With r²SCAN+rVV10, we obtain for Sr3Ag2Sb3 in Cmcm, no. 63 an imaginary part of the interband dielectric function at 0.5 eV of 12, an imaginary part of the interband dielectric function at 0.75 eV of 7.9, an imaginary part of the interband dielectric function at 1 eV of 6.6, an imaginary part of the interband dielectric function at 1.25 eV of 9.7, an imaginary part of the interband dielectric function at 1.5 eV of 10 and an imaginary part of the interband dielectric function at 2 eV of 8.8.
Calculations on Sr2GaBr in P21/m, no. 11 with r²SCAN+rVV10 yield an imaginary part of the interband dielectric function at 3 eV of 4.7 and an imaginary part of the interband dielectric function at 5 eV of 3.1.